When CsAgC2 (P4/mmm) is calculated with AFQMC on cohesion (with the RPA's size correction), the atomisation energy per atom calculated with AFQMC is 4.36 eV atom⁻¹ and the fraction of the cohesive energy due to electron correlation is 37 %.